DFT results

DFT-r2SCAN gives Co<sub>8</sub>Rh (I4/mmm) a volume of 11.3 Å³ per atom.